Computed values

Si29.6Sc4.4O65.9 glass; r2SCAN (remark: a learned potential made the glass); E_form -2.995 eV atom⁻¹
amorphous Si63La27Sc10 oxynitride with 20% N; r2SCAN (remark: a learned potential made the glass); E_form -2.825 eV atom⁻¹
Si29.1Mg11.3O39.3N20.2 glass; r2SCAN (remark: a learned potential made the glass); E_form -2.210 eV atom⁻¹
Si16.5La14.2Ta7.7O37.6N24 glass; r2SCAN (remark: a learned potential made the glass); E_form -2.466 eV atom⁻¹